Simulation summary

[HSEsol] rock-salt TaC [Fm-3m]: B0 = 367 GPa; vs observed: bulk modulus 283 GPa (rock salt, single crystal, from measured single-crystal elastic constants)
[r2SCAN+rVV10] Pd(AsF6)2 [P-1]: calculated smallest valence-to-conduction band separation at the same k-point = 2.49 eV
[DFT (r2SCAN)] Ca6Ag2In [Immm]: C44 = 18.7 GPa, C55 = 17.5 GPa, C66 = 17.1 GPa
[DFT (r2SCAN)] LaRhPdSn [P-3m1]: density of states at the Fermi level with spin-orbit coupling = 0.64 per eV per atom
[r2SCAN+rVV10 with HSE06 band edges] ZnSiSb2 [I-42d], Zn vacancy, in the growth that favours it most: defect formation energy E^f for a mid-gap Fermi level = 0.67 eV
[r2SCAN + SOC] CaMg2Bi2 [P-3m1] (remark: The undoped crystal's own electrons and holes change the coefficient by 10 μV/K or more up to 10¹⁸ per cm³ at 600 K and up to 10¹⁹ at 900 K, and the second set's often at heavier doping and lower temperature too. Those values hang on the gap, and on giving electrons and holes the same relaxation time. r2SCAN usually makes a gap too narrow. HSE06 gives these bands a gap of 0.51 eV): thermoelectric power of the undoped crystal parallel to the a axis at 300 K = -379 μV K⁻¹, thermoelectric power of the undoped crystal parallel to the a axis at 600 K = -231 μV K⁻¹, thermoelectric power of the undoped crystal parallel to the a axis at 900 K = -180 μV K⁻¹, undoped c-axis Seebeck coefficient at 300 K = 759 μV K⁻¹, undoped c-axis Seebeck coefficient at 600 K = 384 μV K⁻¹, undoped c-axis Seebeck coefficient at 900 K = 259 μV K⁻¹
[DFT (r2SCAN)] cesium closo-dodecaborate (Cs2B12H12) [Fm-3], for T = 300 K: κ-weighted median phonon speed = 1.7 km s⁻¹
[DFT-PBEsol] MnRuCoGa [F-43m], (110)-oriented surface, 8.2 Å thick: calculated band gap Eg = 0.00 eV
[r2SCAN+rVV10] terlinguaite (Hg2OCl): in-plane effective electron mass m*e,∥ = 0.51 m0, DOS effective mass md* of the conduction band = 1.7 m0, Nc at 300 K = 5.7e+19 cm^-3, energy of the next conduction band above the lowest one = 0.00 eV, mh = 1.4 m0, hole eff. mass (in-plane) = 1.2 m0
[PBEsol+DMFT] YTiIrZn [F-43m], on the lattice of YScIrZn: maximum long-time d-shell magnetic moment in the paramagnetic phase = 0.327 μB, maximum instantaneous local moment of a d shell = 1.686 μB, ratio of the quasiparticle effective mass to the band mass = 1.229
[r2SCAN with HSE06 band edges] film of crystalline MoN on a-HfSiO4, interfacial oxygen 4.5 nm⁻² (remark: a learned potential made the glass; doubtful): ΦBp = 3.474 eV
[DFT (r2SCAN)] W3MoGe4Si4 [P4mm], neutral Ge vacancy defect (Vac_Ge) (next to 1 Mo, 5 Si and 4 W), 48-atom supercell, elemental reference states: E_f = 1.72 eV